{"compound": "Sc₇BCl₁₂", "space_group": "R3", "method": "r²SCAN", "remark": "without LO-TO splitting", "top zone-centre optical mode [1/cm]": 521}
{"compound": "YCo₄Ge", "space_group": "Cmmm", "method": "r²SCAN", "net spin moment [μB/atom]": 0.00}
{"compound": "C₈H₁₂FeKN₈", "space_group": "C2/c", "method": "r2SCAN+rVV10", "net spin moment [μB/atom]": 0.03}
{"compound": "Rb₂MgH₄", "space_group": "I4/mmm", "system": "lattice fixed to that of Cs₂MgH₄", "method": "TASK", "theoretical band gap [eV]": 5.65}
{"compound": "MgTi₂O₂(PO₄)₂", "space_group": "P2₁/c", "method": "r²SCAN", "u_rms(Mg) along a at 298 K [angstrom]": 0.087, "root-mean-square displacement of magnesium atoms along b at 298 K [angstrom]": 0.073, "Mg c-axis RMS displacement at 298 K [angstrom]": 0.082, "u_rms(Ti) along a at 298 K [angstrom]": 0.063, "root-mean-square displacement of titanium atoms along b at 298 K [angstrom]": 0.065, "Ti c-axis RMS displacement at 298 K [angstrom]": 0.064}
{"compound": "Y6MgZn", "space_group": "I4/mmm", "method": "r²SCAN", "width of the energy range where the principal components of Re ε differ in sign [eV]": 0.00, "average interband ε₂ between 800 and 2500 nm": 30}
{"compound": "Ag₂MnGeS₄", "space_group": "I4̄2m", "method": "r²SCAN", "hull distance [meV per atom]": 22, "cohesive energy [eV atom⁻¹]": 3.58, "theoretical density [g/cc]": 4.43}
{"compound": "SrMgZn2(NH2)3F5", "space_group": "P1", "method": "r²SCAN", "theoretical density [g/cc]": 2.81, "signed distance to the hull of all other phases (positive above) [meV per atom]": 140, "cohesive energy [eV atom⁻¹]": 3.82}
{"compound": "MnCoRhGe", "space_group": "F4̄3m", "method": "r²SCAN", "volume scaling exponent of the magnetic moment": 0.38, "incompressibility K [GPa]": 197}
{"compound": "FePt₂Pd", "space_group": "P4/mmm", "method": "GGA-PBEsol", "remark": "not the ground state", "polycrystalline P-wave velocity [km/s]": 4.647, "speed of sound (shear waves, polycrystal) [km/s]": 2.352, "Debye temperature ΘD from the average sound velocity [K]": 324.9}
{"compound": "Tl₂PdF₅", "space_group": "P4/mmm", "method": "HSE06 with independent particles", "Abbe number from the HSE06 band structure": 3.5, "electronic dielectric constant ε∞ (HSE06, IPA)": 3.51, "HSE06 absorption coefficient at 193 nm [per μm]": 48.83}
{"compound": "MgO", "space_group": "F4̄3m", "method": "r2SCAN+rVV10", "B0 [GPa]": 127, "experiment": "MgO (rock-salt, Fm-3m): bulk modulus 167 GPa (extrapolated to the athermal limit)"}
{"compound": "Ca2MgWO6", "space_group": "P21/c", "method": "r²SCAN", "phonon free energy at 50 K [meV per atom]": 67, "phonon free energy at 100 K [meV per atom]": 66, "phonon free energy at 200 K [meV per atom]": 57, "phonon free energy at 298 K [meV per atom]": 42, "phonon free energy at 600 K [meV per atom]": -42, "phonon free energy at 1000 K [meV per atom]": -209}
{"compound": "RaMgS₂", "space_group": "Pmmn", "method": "HSE", "theoretical minimum direct band gap [eV]": 3.42, "theoretical band gap including spin-orbit coupling [eV]": 3.40, "theoretical lowest direct bandgap including spin-orbit interaction [eV]": 3.40}
{"compound": "TaMo₂Si₂C₅", "space_group": "P3m1", "method": "GGA-PBEsol", "lowest optical phonon frequency at Γ (imaginary shown as negative) [1/cm]": 57.26}
{"compound": "KFeF4", "space_group": "Cmcm", "method": "HSE", "theoretical minimum direct band gap [eV]": 4.94}